Calculations on gugiaite (BeCa$_2$Si$_2$O$_7$) with r²SCAN yield an energy to create one oxygen vacancy on a crystal facet of 5.34 eV.